PBEsol gives cubic Rb (rubidium) (space group Im-3m) a unit-cell volume (2 atoms) of 169.8 Å³ and a volume per atom of 84.88 Å³.

PBEsol gives monoclinic HfGe2SiO8 (space group C2) a unit cell volume (24 atoms) of 401.1 Å³.

WC gives tetragonal B4NPAs2 (space group P-4m2) a unit cell volume of 89.63 Å³, a number of formula units Z of 1 and a volume per atom of 11.20 Å³.

PBEsol predicts that orthorhombic Ti3B4 (space group Immm) has a volume of the conventional unit cell (14 atoms) of 133.1 Å³ and a volume per atom of 9.510 Å³.

r2SCAN predicts that monoclinic CaOBr2 (space group Cm) has a cell volume of 193.3 Å³ and a number of formula units Z of 2.

r2SCAN gives orthorhombic CsKAu2F8 (space group Imm2) a volume of the unit cell of 422.0 Å³ and a number of formula units Z of 2.

r2SCAN+rVV10 gives tetragonal Ca(NH2)2 (calcium amide) (space group I41/amd) a volume of the unit cell of 268.0 Å³ and a number of atoms in the cell of 28.

r2SCAN+rVV10 gives PbTiGe4O12 (space group P-31m) a volume of the conventional unit cell of 181.6 Å³ and a number of formula units Z of 1.

r2SCAN predicts that La2NiCu5 (space group Cmcm) has a conventional cell volume of 569.9 Å³ and a number of atoms in the cell of 32.

PET-OMAD-S (machine-learned potential) gives PdSeS (space group Pca21) a unit cell volume of 237.2 Å³ and a number of formula units Z of 4.

PET-OMat-S (machine-learned potential) predicts that Pt10CoNi (space group P2/m) (remark: not the ground state) has a volume of the conventional unit cell (12 atoms) of 181.9 Å³ and a volume per atom of 15.16 Å³.

PBEsol predicts that trigonal ordered W0.75Mo0.25Mn2 (space group P3m1) has a unit cell volume of 144.0 Å³, a number of atoms in the cell of 12 and a volume per atom of 12.00 Å³.

r2SCAN predicts that orthorhombic TbIrGe2 (space group Immm) has a volume of the conventional unit cell (32 atoms) of 607.0 Å³.

r2SCAN gives orthorhombic Be2SiO4 (beryllium silicate) (space group Imma) a conventional cell volume (Z = 4) of 199.9 Å³.

r2SCAN gives tetragonal ZrMo2CN2 (space group I4mm) a conventional cell volume (Z = 2) of 133.6 Å³.

LDA predicts that tetragonal ordered Ga0.8Al0.2As (space group I-4m2) has a unit cell volume (20 atoms) of 444.8 Å³.

PBEsol gives trigonal Ni3CuInBi (space group P3m1) a volume of the conventional unit cell (6 atoms) of 86.67 Å³.

r2SCAN predicts that orthorhombic NiRuZnGe (space group Pmmm) has a unit cell volume of 50.80 Å³ and a number of formula units Z of 1.

CHGNet 0.3.0+D3(BJ) (machine-learned potential) gives monoclinic SiBr3 (hexabromodisilane) (space group C2/m) a conventional cell volume of 502.0 Å³ and a number of formula units Z of 4.

PBEsol predicts that tetragonal Mg2RuRhNi4C2 (space group I4/mmm) has a conventional cell volume (20 atoms) of 228.9 Å³.

PET-OMAD-S (machine-learned potential) gives orthorhombic Ta3NbWMo3 (space group Cmm2) a unit cell volume of 262.3 Å³ and a number of formula units Z of 2.

r2SCAN+D3(BJ)-ATM gives hexagonal Ca3Mg3In2Ga (space group P-62m) a cell volume V of 232.8 Å³ and a number of formula units Z of 1.

bond-order (force field) gives tetragonal Cd2TeSe (space group P-4m2) a cell volume V of 122.5 Å³ and a number of formula units Z of 1.

OFR2 gives cubic NiCu (space group Pm-3m) a unit cell volume (2 atoms) of 21.66 Å³.

r2SCAN predicts that cubic ScCl3 (scandium chloride) (space group Pm-3m) has a unit cell volume (Z = 1) of 122.3 Å³.

r2SCAN gives tetragonal BaAu3Si (space group P4/nmm) a unit-cell volume of 227.8 Å³ and a number of formula units Z of 2.

HSE06 gives tetragonal ZnTl2SiP4 (space group I-42m) a volume of the unit cell of 365.9 Å³ and a number of formula units Z of 2.

SCAN+rVV10 gives Au5Cu3 (space group I4mm) a cell volume (16 atoms) of 238.0 Å³.

r2SCAN gives tetragonal ScNi2B2 (space group I4/mmm) a unit cell volume of 101.1 Å³ and a number of atoms in the cell of 10.

rVV10 gives trigonal W2ReTe4Se2 (space group P3m1) a conventional cell volume (Z = 1) of 231.3 Å³.

r2SCAN predicts that Y7IrS5 (space group Cmc21) has a conventional cell volume (Z = 4) of 1172 Å³.

rigid-ion Morse (force field) gives ZnAl2O4 spinel (space group Fd-3m) a unit cell volume (Z = 8) of 522.1 Å³.